We ran r2SCAN meta-GGA on Mg<sub>2</sub>Ge<sub>2</sub>PSb<sub>3</sub> (#5) and found that its theoretical band gap is 0.9 eV.
We ran HSE06 + spin-orbit coupling on AuSiP (#160) and found that its undoped Seebeck coefficient (a, 900 K) is -465 μV/K and its undoped Seebeck coefficient (c, 900 K) is -246 μV/K.
We ran r2SCAN meta-GGA on YbAlO3 (Pnma) (at 300 K) and found that its lattice thermal conductivity is 10 W/(m K), its isotopically pure lattice thermal conductivity is 10 W/(m K), its lattice thermal conductivity in 100 nm grains is 5.9 W/(m K), its lattice thermal diffusivity is 3.4 mm²/s, its isochoric heat capacity is 3.03 MJ/(m³ K) and its heat capacity weighted anharmonic linewidth percent of frequency is 1.5.
When Ag<sub>2</sub>ZnSiS<sub>4</sub> (#82) is calculated with DFT (PBEsol), the long-wavelength refractive index (mean over directions) is 2.634.
We ran r²SCAN + spin-orbit coupling on ZrSnTe (P4/nmm) (remark: The undoped crystal's own electrons and holes change the coefficient by 10 μV/K or more up to 10²⁰ per cm³ at 300 K, up to 10²¹ at 600 K and up to 10²¹ at 900 K, and the second set's often at heavier doping and lower temperature too. Those values hang on the overlap, and on giving electrons and holes the same relaxation time. r2SCAN can close a real gap. HSE06 gives these bands no gap) and found that its undoped conductivity over relaxation time (300 K) is 82 ×10¹⁸ per Ω m s, its undoped conductivity over relaxation time (600 K) is 120 ×10¹⁸ per Ω m s and its undoped conductivity over relaxation time (900 K) is 140 ×10¹⁸ per Ω m s.
When Rb2ZrBr4Cl2 (I4/mmm) is calculated with r²SCAN+rVV10, the electron mass (in the ab plane) is 1.1 m_e.
We ran r2SCAN meta-GGA on La<sub>2</sub>Zn<sub>3</sub>Ge<sub>4</sub> (#64) and found that its states at the Fermi level is 0.37 per eV per atom.
We ran r2SCAN meta-GGA on Hf<sub>2</sub>ZrNi<sub>2</sub>Pd<sub>2</sub>As<sub>4</sub> (#6) and found that its states at the Fermi level is 0.11 per eV per atom.
We ran DFT (PBEsol) on RbNaZn<sub>2</sub>Sb<sub>2</sub> (#164) and found that its mean electron mass is 0.06 electron masses.
We ran HSE06 + spin-orbit coupling on cadmium germanium phosphide chalcopyrite and found that its undoped conductivity over relaxation time (900 K) is 0.00011 ×10¹⁸ per Ω m s.
We ran HSE06 + spin-orbit coupling on negative charge carriers (e⁻) in Ca<sub>5</sub>ZnO<sub>6</sub> (#12) and found that its Seebeck coefficient at 300 K (doping 1e+18 per cm³) is -377 μV/K, its Seebeck coefficient at 300 K (doping 1e+19 per cm³) is -189 μV/K and its Seebeck coefficient at 300 K (doping 1e+20 per cm³) is -58 μV/K.
When the (101) face of BaGaSbF (#129) (8.3 Å slab) is calculated with DFT (PBEsol), the theoretical smallest direct gap is 0.846 eV.
We ran r2SCAN meta-GGA on CrCo<sub>5</sub>Al<sub>6</sub> (#65) and found that its mean Bader charge (Cr) is -0.41 e, its mean Bader charge (Co) is -2.12 e and its mean Bader charge (Al) is 1.84 e.
When cubic elpasolite Cs<sub>2</sub>NaEuF<sub>6</sub> is calculated with r2SCAN meta-GGA, the energy above hull is 0.0 meV/atom, the cohesive energy is 4.38 eV/atom and the density is 4.89 g/cm³.
When MgNiO<sub>2</sub> (#141) (600 K) is calculated with r²SCAN+U, the cubic forces at classical thermal displacements percent of harmonic is 21, the four phonon percent of heat carrying phonons scattering is 12 and the tunnelling percent of conductivity is 4.
We ran r2SCAN meta-GGA on Y3Ni7Cu2 (R-3m) and found that its unscreened plasma energy of free electrons is 2.68 eV, its least unscreened plasma energy over polarisations is 2.61 eV, its lowest plasmon is 10.24 eV, its plasmonic quality −ε1/ε2 at 633 nm is 0.39, its sunlight absorbed by an opaque piece is 36 % and its daylight through a 10 nm film is 24 %.
When CuMgSnS<sub>4</sub> (#74) is calculated with r2SCAN meta-GGA, the quadrupole coupling size (Mg) is 1.22 MHz, the highest NQR line (Mg) is 0.332 MHz, the field gradient Vzz (Sn) is -6.68 ×10²¹ V/m² and the field gradient's asymmetry (Sn) is 0.18.
When the Ta/InAlP<sub>2</sub> (001) metal-semiconductor junction is calculated with r²SCAN with HSE06 band edges (remark: this method failed a lab check: a barrier's change between two contacts on one III–V crystal; this method failed a lab check: a barrier's change between two nitrides or other such compounds on Si or Ge), the electron barrier is 1.03 eV and the hole barrier is 1.20 eV.
We ran r²SCAN+rVV10 on KCeI<sub>4</sub> (#12) and found that its band centre from the valence band top (filled shells, I 5p) is -2.19 eV.
When magnesium sulphide (#160) is calculated with r2SCAN meta-GGA, the energy above hull is 29 meV/atom, the cohesive energy is 3.98 eV/atom and the density is 2.06 g/cm³. Experimentally, MgS (Fm-3m) has a cohesive energy of 4 eV per atom (from formation heats) and a density of 2.66 g/cm³ (calculated from X-ray cell).
We ran r2SCAN meta-GGA on Pt<sub>8</sub>InGa<sub>2</sub> (#12) and found that its field gradient Vzz (In) is -9.99 ×10²¹ V/m², its field gradient's asymmetry (In) is 0.02, its quadrupole coupling size (In) is 186 MHz, its highest NQR line (In) is 31.1 MHz, its field gradient Vzz (Ga) is -5.31 ×10²¹ V/m² and its field gradient's asymmetry (Ga) is 0.73.
When CsGe<sub>3</sub>TaO<sub>9</sub> (#188) is calculated with r2SCAN meta-GGA, the volume is 16 Å³ per atom.
When Mg<sub>2</sub>Au<sub>3</sub>Al (#65) is calculated with r2SCAN meta-GGA, the plasma frequency is 7.77 eV, the rms Fermi velocity is 12.4 ×10⁵ m/s, the resistivity times mean free path is 10.4 ×10⁻¹⁶ Ω m², the lowest plasma frequency is 7.13 eV, the highest plasma frequency is 8.13 eV and the resistivity times mean free path along best axis is 9.80 ×10⁻¹⁶ Ω m².
We ran PBE0 on the Y<sub>Hf</sub>-Ga<sub>Hf</sub> associate in ordered Hf<sub>0.5</sub>Zr<sub>0.5</sub>O<sub>2</sub> (#7) (chemically ordered alloy) (remark: some electrons of Ga_Hf–Y_Hf(-4) may be the host's own; the host may rearrange around Ga_Hf–Y_Hf(-4)) and found that its transition level above valence band (-2/-4) is 5.87 eV.
When AgIn3Sn2Se8 (R3m) is calculated with r²SCAN+rVV10, the bulk modulus is 54 GPa.
We ran r²SCAN+rVV10 on Ba<sub>6</sub>RhPd (#12) (remark: metallic, and in good metals electrons carry most of the heat) and found that its bulk over shear modulus is 1.57, its longitudinal sound speed is 2.30 km/s, its transverse sound speed is 1.35 km/s, its mean sound speed is 1.50 km/s, its Debye temperature is 123 K and its minimum lattice thermal conductivity is 0.21 W/(m K).
We ran DFT (PBEsol) on Lu<sub>2</sub>NiIn<sub>2</sub>Sn<sub>4</sub> (#65) and found that its density is 9.10 g/cm³ and its states at Fermi level is 0.43 per eV per atom.
We ran r2SCAN meta-GGA on pyrochlore sodium antimonate and found that its strongest infrared line is 694 cm-1, its strongest infrared line's intensity is 1428 km/mol, its total infrared intensity is 3194 km/mol and its highest polar longitudinal frequency is 798 cm-1.
When Hf<sub>2</sub>Nb<sub>4</sub>Al<sub>3</sub>C<sub>3</sub> (#15) is calculated with r2SCAN meta-GGA, the resistivity times mean free path along worst axis is 41.1 ×10⁻¹⁶ Ω m².
We ran r2SCAN meta-GGA on vysotskite (PdS) (P42/m) and found that its elastic constant (C11) is 181 GPa, its elastic constant (C12) is 94.3 GPa, its elastic constant (C13) is 91.8 GPa, its elastic constant (C33) is 202 GPa, its elastic constant (C44) is 25.9 GPa and its elastic constant (C66) is 43.3 GPa.
We ran r²SCAN+rVV10 on TaPtTe<sub>5</sub> (#63) and found that its unscreened plasma energy of free electrons is 3.06 eV, its least unscreened plasma energy over polarisations is 0.91 eV, its lowest plasmon is 18.36 eV, its sunlight absorbed by an opaque piece is 53 %, its daylight through a 10 nm film is 35 % and its width of hyperbolic range is 0.45 eV.
When Ho<sub>3</sub>Y (#194) is calculated with DFT (PBEsol), the density is 8.05 g/cm³, the energy above competing phases is 10 meV/atom and the states at Fermi level is 1.81 per eV per atom.